DFT results

As1 C2 Sn1 Ti4 [#187] by r²SCAN -> electric field gradient V_zz at Sn -31.0 ×10²¹ V/m², (V_xx − V_yy)/V_zz at the Sn site 0.00, electric field gradient V_zz at C 0.15 ×10²¹ V/m², (V_xx − V_yy)/V_zz at the C site 0.00, electric field gradient V_zz at As -9.33 ×10²¹ V/m², (V_xx − V_yy)/V_zz at the As site 0.00
Ca1 La1 Y2 [#166] by r²SCAN -> electric field gradient V_zz at Ca -1.96 ×10²¹ V/m², (V_xx − V_yy)/V_zz at the Ca site 0.00, absolute value of the nuclear quadrupole coupling constant of calcium 1.93 MHz, highest pure quadrupole resonance frequency of calcium 0.415 MHz, electric field gradient V_zz at Y 1.90 ×10²¹ V/m²